According to r²SCAN, orthorhombic Mg5NiAg2 in Pbam, No. 55 has an energy above hull (E_hull) of 50 meV atom⁻¹, a cohesive energy Ec of 2.48 eV atom⁻¹, a density of states at the Fermi energy of 0.37 per eV per atom, a bare electronic specific heat coefficient γ of 6.96 mJ/(mol K²) and a D_calc of 4.61 g/cm^3.